Calculated properties

r²SCAN+rVV10 with HSE06 band edges gives Ga2AsP(100) [zincblende (110)]/AgBr(100) a valence offset (film less substrate) of 1.00 eV and a conduction offset (film less substrate) of 0.81 eV. r²SCAN+rVV10 with HSE06 band edges predicts that SiGe(110)/CuAlSe2(110) (remark: not checked against measurements) has a valence offset (film less substrate) of 1.20 eV.